Calculated properties

| Compound | Space group | System | Theory | Remark | Result |
|---|---|---|---|---|---|
| orthorhombic FePO4 | Pna21, #33 | - | r2SCAN+U | - | average Bader volume per Fe atom 9.9 Å^3; average Bader volume per P atom 2.8 Å^3; average Bader volume per O atom 18.9 Å^3 |
| cubic Ra2GdNpO6 | Fm-3m, #225 | - | r2SCAN meta-GGA | - | mean atomic volume 17.3 Å³ per atom |
| amorphous Ge37In12Te51 | - | - | r2SCAN with HSE06's shift | a learned potential made the glass | n(1550 nm) 4.603 |
| InAs/Hg0.0625Cd0.9375Se on GaSb(110) | - | - | HSE06 + spin-orbit coupling | - | valence band offset of InAs with respect to Hg0.0625Cd0.9375Se 0.745 eV; calculated band gap Eg of InAs 0.253 eV; calculated band gap Eg of Hg0.0625Cd0.9375Se 1.262 eV |
| rhombohedral Sr3FeScO6 | R-3c, #167 | - | HSE06 hybrid DFT | - | calculated Eg 3.41 eV |
| ScCoSm2O6 | #14 | Sm-site Mg | HSE06 hybrid DFT | further charges may be stable; 4f levels left out | acceptor ionization energy (0/-1) 1.00 eV; transition level ε(0/-1) measured down from the CBM 3.31 eV |
| hexagonal BaNi3 | P63/mmc, #194 | - | r2SCAN meta-GGA | - | 11 component of the elastic stiffness tensor in Voigt notation 202 GPa; 12 component of the elastic stiffness tensor in Voigt notation 64.7 GPa; 13 component of the elastic stiffness tensor in Voigt notation 22.0 GPa; 33 component of the elastic stiffness tensor in Voigt notation 132 GPa; 44 component of the elastic stiffness tensor in Voigt notation 9.2 GPa |
| orthorhombic Ti2W10Al3Cu | Fmm2, #42 | - | HSE06 hybrid DFT | - | average DOS within approximately ±0.4 eV of the Fermi level 0.585 states/eV per atom; mixing enthalpy with respect to P-4m2 TiW5Al2 and P-4m2 TiW5Cu2 19.10 meV atom⁻¹ |
| tetragonal Ca2BeN2 | I4/mmm, #139 | - | r2SCAN meta-GGA | - | energy separation between the two highest valence bands 0.00 eV |
| orthorhombic Mg2ZnO3 | Immm, #71 | P = 2 GPa | DFT (PBEsol) | - | lowest zone-centre optic mode frequency (negative when imaginary) 163.4 1/cm; Tr(κL)/3 at 300 K 18.62 W/(m K); direction-averaged lattice contribution to the thermal conductivity at 300 K with every element isotopically pure 19.11 W/(m K) |
| monoclinic SrAuSbTe3 | P21/m, #11 | - | DFT (PBEsol) | - | bulk modulus B 36 GPa |
| tetragonal Co3Al2 | I4/mmm, #139 | - | DFT (PBEsol) | - | bulk modulus B 191 GPa |